DFT results

Formula	Symmetry	System	Theory	Result
tetragonal AcTeSe	P4/nmm	-	LDA	net spin moment 0.00 μ_B/atom
tetragonal Fe$_{2}$PtCu	P4/mmm	-	r²SCAN	net spin moment 1.59 μ_B/atom
tetragonal SrNi$_{2}$B$_{2}$	I4/mmm	(001)-oriented surface, no spin	r²SCAN	work function 2.38 eV
tetragonal CsAuH$_{4}$	I4/mcm	-	r2SCAN+rVV10	theoretical smallest direct gap 4.62 eV